NiIr3 in P4/mmm by DFT-r2SCAN → lightness in the CIE L*a*b* color space 89, CIE 1976 a* coordinate -1, color parameter b* 2, CIE 1976 a,b chroma 2
Sr2CdBi2 in Cmc21 by PET-MAD-S 1.6 (machine-learned potential) → frequency of the lowest Γ-point optical mode (negative values denote imaginary frequencies) 41.18 cm^-1
Ir5Sn6Bi in I4mm by DFT-r2SCAN → average Ir Bader charge -1.03 e, average Sn Bader charge 0.78 e, average Bi Bader charge 0.46 e
BaCa2As2 in P-3m1, at 300 K by r²SCAN+rVV10 → percentage ratio of third-order to harmonic forces under classical thermal sampling 19, percentage contribution of four-phonon processes to the scattering of heat-carrying phonons 8, tunnelling contribution as a percentage of thermal conductivity 2
Th4CS3 in Cmmm by DFT-r2SCAN → volume per atom 22.6 Å³/atom
Y4SbAs2 in Cmcm by r²SCAN+rVV10 → per-atom electron population of the occupied Y(4d) states 2.1, per-atom electron population of the occupied Sb(5s) states 1.5, Sb 5s-band center vs. EF (occupied states) -9.78 eV, per-atom electron population of the occupied Sb(5p) states 3.9, Sb 5p-band center vs. EF (occupied states) -2.95 eV, per-atom electron population of the occupied As(4s) states 1.5
CuSeF in P2/m by DFT-r2SCAN → net spin moment 0.00 μB per atom
TiNb2Cu (104) in P4/nmm by DFT-r2SCAN → surface energy γ 2.05 J m-2
Ga3Te2 in P-3m1 by r²SCAN+rVV10 → heat of formation -0.31 eV/atom
NaIrCl4 in C2/m by r²SCAN+rVV10 → effective electron mass in the b direction 0.60 m_0, electron effective mass along a 3.8 m_0
Pd(IO3)2 (palladium(II) iodate) in Pbca, neodymium on the palladium site by r²SCAN+rVV10 with HSE06 band edges (remark: further charges may be stable) → emission linewidth at room temperature for hole capture by the 0 charge state 0.49 eV
Tm2Si2O7 in C2/m, at 300 K by DFT-r2SCAN → κ_lat (a axis) 11 W/mK, lattice thermal conductivity κl in the b direction 6.8 W/mK, lattice thermal conductivity along the c axis 9.1 W/mK
spinel AgIn5S8, silver monovacancy by DFT-HSE06 → transition level ε(-1/+3) measured from the VBM 0.46 eV, transition level ε(-1/+3) measured down from the CBM 0.49 eV
Hf3Ti2GeO12 in I41/a by DFT-r2SCAN → calculated density 7.90 g/cc, E_hull (compound itself excluded from the hull) 8 meV/atom
Hf2TaNbC4 in Cmmm by TPSS → computed band gap 0.00 eV
BaSn2 in Fd-3m by DFT-r2SCAN (remark: doubtful) → density of states within about 0.2 eV of the Fermi energy 0.582 states/eV per atom